| compound | space group | case | functional | remark | ΔE_sub [eV] |
|---|---|---|---|---|---|
| ordered GaP0.5As0.5 | Pm | Sn substitutional on P (Sn_P) (site 1 of 4), on 1 of 8 sublattice sites | r²SCAN | - | 2.08 |
| zirconium(IV) sulfide (ZrS2) | P6_3mc | Sb substitutional on Zr (Sb_Zr), on 1 of 8 sublattice sites | GGA-PBEsol | doubtful: it includes the strain energy of another functional's geometry | 4.85 |
| ordered CdS0.25Te0.75 | Pmm2 | Al substitutional on Cd (Al_Cd) (next to 4 Te), on 1 of 16 sublattice sites | HSE | doubtful: it includes the strain energy of another functional's geometry | 0.93 |
| Sc4C2Bi | R-3m | Ge substituting for Bi, 1 in 4 | HSE | - | -0.03 |
| MoTa6 | R-3m | W substitutional on Ta (W_Ta) (next to 3 Mo and 11 Ta), on 1 of 24 sublattice sites | GGA-PBEsol | - | -0.01 |
| YPtAs | P63/mmc | Hf substituting for Y (site 1 of 2), 1 in 12 | HSE | doubtful | 1.88 |
| δ′-niobium mononitride | P6_3/mmc | Hf substitutional on Nb (Hf_Nb), on 1 of 18 sublattice sites | GGA-PBEsol | - | -0.97 |
| TaNb3Mo | P-1 | V substituting for Ta, 1 in 6 | r2SCAN+SOC | doubtful: it includes the strain energy of another functional's geometry | 0.28 |
| CrGaSe3 | Cc | Ni substitutional on Cr (Ni_Cr), on 1 of 6 sublattice sites | PET-OMat-S (machine-learned potential) | doubtful: it includes the strain energy of another functional's geometry | 1.31 |
| B2 TiRu | Pm-3m | In substituting for Ti, 1 in 16 | r²SCAN | - | 1.30 |
| AgAuK2O4 | Pm | Cu substitutional on Ag (Cu_Ag), on 1 of 4 sublattice sites | GGA-PBEsol | - | -1.14 |
| CuLuO2 | P6_3/mmc | Hf substitutional on Lu (Hf_Lu), on 1 of 8 sublattice sites | LDA | doubtful: it includes the strain energy of another functional's geometry | 1.53 |
| Sr2Ag4GaSn3 | C222 | In substituting for Sn (4-fold site), 1 in 9 | GGA-PBEsol | - | 0.18 |
| O7SbY3 | Cmcm | Sc substitutional on Y (Sc_Y) (8-fold site), on 1 of 12 sublattice sites | r2SCAN+rVV10 | - | 1.16 |
| SbSeCl | P63mc | Te substituting for Se, 1 in 18 | r2SCAN+D4 | - | 0.21 |
| ordered Mg0.25Cd0.25Zn0.5Se | I-42m | Ag substitutional on Mg (Ag_Mg), on 1 of 5 sublattice sites | r2SCAN+D3(BJ)-ATM | - | 3.51 |
| H2I3 | Fdd2 | S substitutional on I (S_I) (site 1 of 2), on 1 of 18 sublattice sites | HSE06+D3(BJ) | doubtful: it includes the strain energy of another functional's geometry | 1.49 |